Simulation summary

When Tl$_2$Mg(CO$_3$)$_2$ (0001) [R$\bar{3}$m, #166] is calculated with DD-RSH-CAM, as a correction to r²SCAN+rVV10 (remark: the crystal distorts in a learned potential), the E$_{vac}$ − E$_{VBM}$ (DD-RSH-CAM) is 6.46 eV and the E$_{vac}$ − E$_{CBM}$ (DD-RSH-CAM) is 0.70 eV.